Computed values

Within r2SCAN shifted to the HSE06 gap, LiCa2FeN2 (space group P4_2/mnm, tetragonal) is found to have a calculated onset above band gap of 0.34 eV, an onset of direct absorption at 10 per μm of 2.24 eV, a direct absorption at 589 nm of 1.6 per μm and an efficiency of an ideal solar cell 0.5 μm thick by direct absorption of 17.5 %.

Within SCAN, TeCl4 (space group C2/c, monoclinic) is found to have a formation energy of -0.77 eV per atom. Experimentally, it has a formation enthalpy of -77.2 kcal/mol (298 K).

Cm3Os2O10 (space group P-1) was studied in r²SCAN, where its electrons per atom (filled shells, O 2p) equals 4.8 and its band centre from the Fermi level (filled shells, O 2p) equals -3.86 eV.

Na2MgMnO4 (space group P2/m, monoclinic) was studied in r2SCAN+U, where its quadrupole coupling size (Mn) equals 55.2 MHz and its highest NQR line (Mn) equals 16.3 MHz.

Ga(SO4)F (space group P-1) was studied in r²SCAN, where its shear modulus equals 39.5 GPa, its Young's modulus equals 99.4 GPa, its Poisson ratio equals 0.26, its density equals 3.83 g/cm³, its hydrostatic bulk modulus equals 61.7 GPa and its universal anisotropy index equals 3.3.

TiNi2Si2 (space group I4/mmm, tetragonal) was studied in r²SCAN, where its shear modulus equals 69.7 GPa, its Young's modulus equals 185 GPa, its Poisson ratio equals 0.33, its density equals 5.78 g/cm³ and its hydrostatic bulk modulus equals 175 GPa.

hexagonal Y5Ge3(0001) on top of tetragonal Pa(110) was studied in r2SCAN+rVV10, where its work of separation equals 2.38 J/m², its shortest distance across equals 3.02 Å and its contact potential equals 0.01 eV.

Within r²SCAN, LaRhZn2 (space group Pmmn, orthorhombic) is found to have a states at the Fermi level per eV per atom of its element (La 5d) of 0.68, a states at the Fermi level per eV per atom of its element (La 4f) of 0.082, a states at the Fermi level per eV per atom of its element (Rh 4d) of 0.30 and a states at the Fermi level per eV per atom of its element (Zn 3d) of 0.008.

InAlN2 (space group Pmn21) (+1.6% uniaxial strain along [010], other dimensions held) was studied in GGA-PBEsol, where its energy relative to the unstrained cell equals 2.821 meV/atom and its uniaxial stress, positive in tension equals 4.765 GPa.

MgBe2H6 (space group Ibam, orthorhombic) was studied in r²SCAN, where its shear modulus equals 10 GPa and its Young's modulus equals 26 GPa.

Ba2Cu2TeSeF2 (space group P4mm, tetragonal) was studied in r²SCAN (remark: has imaginary modes), where its most imaginary phonon frequency equals -32 cm-1, its highest phonon frequency equals 341 cm-1 and its highest longitudinal phonon frequency at gamma equals 341 cm-1.

Within GGA-PBEsol, RbAuF6 (space group R-3, rhombohedral) (remark: without LO-TO splitting) is found to have a highest zone-center phonon frequency of 614 cm⁻¹.

Within r2SCAN+rVV10, SrCaPd (space group P2_1/m, monoclinic) is found to have a volume of 33.8 Å³ per atom.

Within r2SCAN+U, NaFe2Mo3O12 (space group P-1, triclinic) is found to have a nearest neighbours (Mo–O) of 1.72 Å, a nearest neighbours (Fe–O) of 1.95 Å and a nearest neighbours (Na–O) of 2.33 Å.

a-Te59Se35Ge6 was studied in r2SCAN with HSE06's shift (remark: a learned potential made the glass), where its refractive index at 1550 nm equals 4.302.

Within r2SCAN+rVV10, Cs4AgI3 (space group Cmmm, orthorhombic) is found to have a field gradient Vzz (Ag) of -0.046 ×10²¹ V/m² and a field gradient's asymmetry (Ag) of 0.77.

Within BEEF-vdW, EuNiIn5 (space group P4/mmm, tetragonal) is found to have a net magnetic moment of 0.00 μB per atom.

Within HSE06, TiPt5P (space group P4/mmm, tetragonal) (+1.5% shear deformation between [110] and [001]) is found to have a density of states within about 0.2 eV of the Fermi level of 0.404 states/eV per atom, an energy relative to the unstrained cell of 0.518 meV/atom and a shear stress of 0.776 GPa.

Within N12, HfAlSi (space group P3212) is found to have a formation energy of -0.42 eV per atom.

Within PBEsol+D4, Al3Te2Se2 (space group C2/m, monoclinic) (ε_biax = +1.5% in the (100) plane, all other strains zero) is found to have a density of states within about 0.2 eV of the Fermi level of 0.220 states/eV per atom, an energy relative to the unstrained cell of 4.205 meV/atom and a mean in-plane stress, positive in tension of 1.928 GPa.

Within r2SCAN+U, CoGeTeO6 (space group P-31c, trigonal) is found to have a net magnetic moment of 0.00 μB per atom.

Within r2SCAN with HSE06 band edges, Ba incorporated on the K sublattice in K2SrP4O12 (space group I-4, tetragonal) (in the growth regime where the defect forms most readily) is found to have a formation energy with Fermi level at valence band top (charge +1) of -3.51 eV and a formation energy with Fermi level at valence band top (charge -1) of 7.94 eV.

KTlBi2Te4 (space group R-3m) (temperature: 600, bands: hse06, carriers: holes, doping: 19) was studied in perturbation theory (r2SCAN), where its electronic permittivity, as AMSET was given it equals 14.4.

Fm-3m Co(111) on P-4m2 HgCdTe2(100) [zincblende (110)] was studied in r2SCAN+rVV10, where its shortest distance across equals 2.48 Å and its interface dipole equals 0.758 eV.